Co2Pt3 in I4/mmm, (001) surface, ending in Pt over Co | r2SCAN meta-GGA | local moment on the platinum atoms nearest the surface 0.34 Bohr magnetons | local moment on the cobalt atoms nearest the surface 2.26 Bohr magnetons
CrBa2O4 in #14, (001) surface plane, Ba-terminated, with O, pattern: 1 of 2 that end so beneath | r2SCAN+U | local moment on the chromium atoms nearest the surface 1.47 Bohr magnetons